When Fe6PtPdNi2 in P4mm, No. 99 is calculated with PBEsol (remark: another spin order may be lower), the total magnetic moment per formula unit is 18.20 μB.

When TlNiScF6 in P312, No. 149 is calculated with HSE06 (remark: another spin order may be lower), the total magnetic moment is 2.00 μB per formula unit.

We ran r2SCAN on Ti5TaSn2 in I4/mmm, No. 139 and found that its magnetic moment is 1.30 μB per formula unit.

When stannite copper cobalt tin selenide is calculated with HSE06, the magnetic moment is 0.00 μB/formula unit.